With r2SCAN+rVV10, we obtain for K2AlBr5 (space group I4mm) a convex hull distance ΔE_hull of 75 meV/atom, an energy of cohesion of 3.22 eV atom⁻¹ and a ρ of 3.13 g/cm^3.
Calculations on pyrochlore Pt₂In₂O₇ with r2SCAN yield a mean Pt on-site force constant of 730 N/m, a mean In on-site force constant of 193 N/m and a mean O on-site force constant of 266 N/m.
With HSE06, we obtain for a Mo_{Mg} center in tetragonal Sr₂MgMoO₆ (remark: further charges may be stable) an ε(3+/4+) − E_v of 3.07 eV, an E_c − ε(3+/4+) of 0.47 eV, an ε(1+/3+) − E_v of 3.25 eV and an E_c − ε(1+/3+) of 0.29 eV.
With r2SCAN, we obtain for Rb₂K₃OsO₆ (space group C2/m) an O 2p electron count per atom (filled states) of 5.0 and a normalized first moment of the occupied O 2p projected density of states about the VBM of -3.23 eV.